Formula; Symmetry; Method; Remark; Result
CaF2-type CoSi2; -; PET-OMat-S (machine-learned potential); -; "unit cell volume 153.7 Å³; number of atoms in the cell 12"
monoclinic Al13Fe4; -; BEEF-vdW; -; unit-cell volume (Z = 6) 1464 Å³
Mg2CdIn5; Pbam; DFT (r2SCAN); -; "cell volume (Z = 2) 378.4 Å³; volume per atom 23.65 Å³"
AlCuSe2; Pmc21; hybrid DFT (HSE06); -; "cell volume 175.4 Å³; number of atoms in the cell 8"
RbScGeCl6; P312; BLYP; -; unit-cell volume (Z = 1) 306.7 Å³
AlGaAs2; P3m1; PET-OMAD-S (machine-learned potential); -; "cell volume V 273.7 Å³; number of formula units Z 3"
Bi4Ga3Al; P-43m; PET-OMAD-S (machine-learned potential); -; "conventional cell volume 254.3 Å³; number of formula units Z 1; volume per atom 31.79 Å³"
CuNaSe; Cmcm; PET-MAD-S 1.6 (machine-learned potential); -; cell volume (Z = 4) 262.4 Å³
Na2LiPuBr6; R3; r2SCAN+U; -; "cell volume V (hexagonal axes, 30 atoms) 903.9 Å³; volume per atom 30.13 Å³"
Heusler Mn2VGa; Fm-3m; optB88-vdW; -; "unit cell volume 195.0 Å³; number of atoms in the cell 16"
wurtzite GaAs; -; DFT-PBEsol; -; "cell volume 92.06 Å³; number of atoms in the cell 4; volume per atom 23.02 Å³"
MgTe; R3m; DFT-PBEsol; -; "cell volume V (hexagonal axes) 601.4 Å³; number of formula units Z 9"
SnGa5Ti4; P4/m; DFT (r2SCAN); -; "volume of the unit cell 162.3 Å³; number of formula units Z 1"
wurtzite MgSe; P63mc; DFT-PBEsol; -; "unit cell volume 104.6 Å³; number of atoms in the cell 4; volume per atom 26.15 Å³"
Rb2ThAu2Te4; C2/m; PET-MAD-S 1.6 (machine-learned potential); -; unit cell volume (Z = 2) 665.0 Å³
Cr3S4-type Co3Se4; -; r2SCAN+rVV10; -; "unit-cell volume 232.0 Å³; number of atoms in the cell 14; volume per atom 16.57 Å³"
Mg2Sc6O; Fm-3m; PET-OMAD-S (machine-learned potential); -; unit cell volume (36 atoms) 727.2 Å³
CuCdO2; P3m1; DFT (LDA); doubtful; unit cell volume (8 atoms) 103.4 Å³
Rh3La4; I-43d; DFT-PBE; -; "cell volume 736.7 Å³; number of formula units Z 4"
Th3Si2; P4/mbm; DFT (r2SCAN); -; "conventional cell volume 257.2 Å³; number of formula units Z 2"
SnCdP2; P3m1; PET-MAD-S 1.6 (machine-learned potential); -; volume of the conventional unit cell (4 atoms) 103.2 Å³
Al5In2P4As3; R3m; hybrid DFT (HSE06); -; volume of the unit cell (hexagonal axes, 42 atoms) 963.5 Å³
MoSn7AlCd7Cu16Te24Se8; Cm; r2SCAN+rVV10; -; unit-cell volume (128 atoms) 3580 Å³
CdHg4Se3Te2; Cm; SevenNet-l3i5 (machine-learned potential); -; "cell volume V 661.8 Å³; number of formula units Z 2"
Mn2SbP2; P63/mmc; rev-vdW-DF2; -; "volume of the conventional unit cell 155.7 Å³; number of atoms in the cell 10; volume per atom 15.57 Å³"
In3AlAs3Bi; R3m; DFT (LDA); -; "cell volume V (hexagonal axes) 680.2 Å³; number of formula units Z 3"
tetragonal WO3; P4/ncc; DFT (r2SCAN); -; "volume of the unit cell 217.4 Å³; number of atoms in the cell 16"
Be2BC; R-3m; r2SCAN+rVV10; -; unit cell volume (hexagonal axes, Z = 6) 160.1 Å³
WN2; Fd-3m; DFT (LDA); -; unit cell volume (24 atoms) 595.9 Å³
ThCrAsN; P4/nmm; DFT (r2SCAN); -; "unit cell volume 149.2 Å³; number of formula units Z 2; volume per atom 18.65 Å³"
Na3MoCl6; P-31c; r2SCAN+U+rVV10; -; "unit-cell volume (Z = 2) 487.8 Å³; volume per atom 24.39 Å³"
SnMgLa2O6; P21/c; r2SCAN+rVV10; -; "volume of the conventional unit cell 257.0 Å³; number of formula units Z 2"